* rocksalt RbF (001) [Fm-3m], 14.4 Å film: HSE06@PBE calculated minimum vertical band gap 6.784 eV [experimental value: bulk RbF (Fm-3m): band gap = 10.4 eV]